DFT results

Calculations on BaInGa3 (I4mm, tetragonal) with DFT-r2SCAN (remark: metallic, and in good metals electrons carry most of the heat) yield a K/μ of 1.87, a P-wave velocity VP of 3.65 km/s, a sound velocity vT (shear mode) of 2.04 km/s, a Debye sound velocity vD of 2.27 km/s, a Debye characteristic temperature of 233 K and a lower limit of lattice thermal conductivity of 0.51 W/mK. With r2SCAN+rVV10, we obtain for C8H4O8Pb2 (P-1, triclinic) a K/μ of 2.33, a P-wave velocity VP of 3.71 km/s, a sound velocity vT (shear mode) of 1.94 km/s, a Debye sound velocity vD of 2.17 km/s, a Debye characteristic temperature of 292 K and a lower limit of lattice thermal conductivity of 0.86 W/mK. With DFT-r2SCAN, we obtain for AgCu5F12 (P-1, triclinic) a K/μ of 2.98, a P-wave velocity VP of 4.67 km/s, a sound velocity vT (shear mode) of 2.25 km/s, a Debye sound velocity vD of 2.53 km/s, a Debye characteristic temperature of 328 K and a lower limit of lattice thermal conductivity of 0.97 W/mK. Calculations on CuZnGa4 (I4/mcm) with DFT-r2SCAN (remark: metallic, and in good metals electrons carry most of the heat) yield a K/μ of 1.94, a P-wave velocity VP of 4.42 km/s, a sound velocity vT (shear mode) of 2.44 km/s, a Debye sound velocity vD of 2.72 km/s, a Debye characteristic temperature of 321 K and a lower limit of lattice thermal conductivity of 0.82 W/mK. Calculations on La4Pt2In5 (P2/m, monoclinic) with DFT-r2SCAN (remark: metallic, and in good metals electrons carry most of the heat) yield a K/μ of 2.43, a P-wave velocity VP of 3.34 km/s, a sound velocity vT (shear mode) of 1.72 km/s, a Debye sound velocity vD of 1.93 km/s, a Debye characteristic temperature of 190 K and a lower limit of lattice thermal conductivity of 0.41 W/mK. Calculations on Ir4Zn2InSn (P4/mmm) with DFT-r2SCAN (remark: metallic, and in good metals electrons carry most of the heat) yield a K/μ of 2.63, a P-wave velocity VP of 4.61 km/s, a sound velocity vT (shear mode) of 2.32 km/s, a Debye sound velocity vD of 2.60 km/s, a Debye characteristic temperature of 312 K and a lower limit of lattice thermal conductivity of 0.84 W/mK. With DFT-r2SCAN, we obtain for Rb2B4O7 (P-1) a K/μ of 2.05, a P-wave velocity VP of 4.97 km/s, a sound velocity vT (shear mode) of 2.70 km/s, a Debye sound velocity vD of 3.02 km/s, a Debye characteristic temperature of 384 K and a lower limit of lattice thermal conductivity of 1.1 W/mK. With r2SCAN+rVV10, we obtain for HfTiS6 (Pm, monoclinic) a K/μ of 1.60, a P-wave velocity VP of 4.28 km/s, a sound velocity vT (shear mode) of 2.50 km/s, a Debye sound velocity vD of 2.77 km/s, a Debye characteristic temperature of 306 K and a lower limit of lattice thermal conductivity of 0.71 W/mK. With DFT-r2SCAN, we obtain for La2Au6Al (P-3m1, trigonal) (remark: metallic, and in good metals electrons carry most of the heat) a K/μ of 4.13, a P-wave velocity VP of 3.22 km/s, a sound velocity vT (shear mode) of 1.38 km/s, a Debye sound velocity vD of 1.56 km/s, a Debye characteristic temperature of 166 K and a lower limit of lattice thermal conductivity of 0.43 W/mK. With DFT-r2SCAN, we obtain for LaRuIn2 (Cmcm, orthorhombic) (remark: metallic, and in good metals electrons carry most of the heat) a K/μ of 3.11, a P-wave velocity VP of 3.60 km/s, a sound velocity vT (shear mode) of 1.71 km/s, a Debye sound velocity vD of 1.92 km/s, a Debye characteristic temperature of 200 K and a lower limit of lattice thermal conductivity of 0.48 W/mK. With r2SCAN+rVV10, we obtain for BaScTe2F (P4/mmm, tetragonal) a K/μ of 1.63, a P-wave velocity VP of 4.33 km/s, a sound velocity vT (shear mode) of 2.52 km/s, a Debye sound velocity vD of 2.79 km/s, a Debye characteristic temperature of 274 K and a lower limit of lattice thermal conductivity of 0.57 W/mK. Calculations on YbBi2O4Br (P4/mmm, tetragonal) with DFT-r2SCAN yield a K/μ of 1.77, a P-wave velocity VP of 3.87 km/s, a sound velocity vT (shear mode) of 2.20 km/s, a Debye sound velocity vD of 2.44 km/s, a Debye characteristic temperature of 282 K and a lower limit of lattice thermal conductivity of 0.69 W/mK. With r2SCAN+rVV10, we obtain for orthorhombic I a K/μ of 1.54, a P-wave velocity VP of 2.27 km/s, a sound velocity vT (shear mode) of 1.34 km/s, a Debye sound velocity vD of 1.48 km/s, a Debye characteristic temperature of 129 K and a lower limit of lattice thermal conductivity of 0.23 W/mK. Measurements on I (Cmce) find a Debye temperature of 106 K (calorimetric, heat capacity Debye fit). Calculations on SrCa3F8 (Pm-3m, cubic) with DFT-r2SCAN yield a K/μ of 2.08, a P-wave velocity VP of 6.29 km/s, a sound velocity vT (shear mode) of 3.40 km/s, a Debye sound velocity vD of 3.79 km/s, a Debye characteristic temperature of 468 K and a lower limit of lattice thermal conductivity of 1.2 W/mK. With DFT-r2SCAN, we obtain for SrPdPt2Si2 (P-3m1, trigonal) (remark: metallic, and in good metals electrons carry most of the heat) a K/μ of 2.59, a P-wave velocity VP of 4.27 km/s, a sound velocity vT (shear mode) of 2.15 km/s, a Debye sound velocity vD of 2.41 km/s, a Debye characteristic temperature of 271 K and a lower limit of lattice thermal conductivity of 0.68 W/mK. With DFT-r2SCAN, we obtain for LaCoAuGe2 (I-4m2, tetragonal) (remark: metallic, and in good metals electrons carry most of the heat) a K/μ of 1.75, a P-wave velocity VP of 4.43 km/s, a sound velocity vT (shear mode) of 2.52 km/s, a Debye sound velocity vD of 2.80 km/s, a Debye characteristic temperature of 311 K and a lower limit of lattice thermal conductivity of 0.73 W/mK.